Computed values

YV3B2 (P6/mmm) by DFT (PBEsol) -> total magnetic moment 0.00 μB/formula unit
Ti$_2$CoCu (Fm$\bar{3}$m) by DFT (r2SCAN) -> total magnetic moment 0.03 μB/formula unit
hexagonal perovskite CsVCl$_3$ by DFT (PBE) -> total magnetic moment 0.00 μB/formula unit
NbV$_3$O$_8$ (C2/m) by r²SCAN-L (remark: another spin order may be lower) -> total magnetic moment 4.00 μB/formula unit